DFT results

Formula	Space group	System	Functional	Result
TiClI2	Ama2	neutral titanium vacancy, 32-atom supercell	r2SCAN+D3(BJ)	average outward displacement of the defect's nearest neighbors 0.397 Å; maximum displacement of a host atom from its unrelaxed position 0.418 Å
Ni5SnSi	P4/mmm	-	DFT-r2SCAN	mean atomic volume 12.3 Å^3/atom
RuAsP	Pmn2_1	-	DFT-r2SCAN	root mean square displacement (RMSD) of Ru along the crystallographic a axis at 298 K 0.048 Å; rms displacement of Ru along the b axis at 298 K 0.051 Å; u_rms of Ru along c at 298 K 0.049 Å; root mean square displacement (RMSD) of As along the crystallographic a axis at 298 K 0.063 Å; rms displacement of As along the b axis at 298 K 0.054 Å; u_rms of As along c at 298 K 0.056 Å
C15H12Br2O3	P-1	-	r2SCAN+rVV10	effective electron mass m*e (∥ [1−10]) 20 mₑ